* PdHf₂Ge₂ in No. 127: HSE density of states within about 0.2 eV of the Fermi level 0.305 states/eV per atom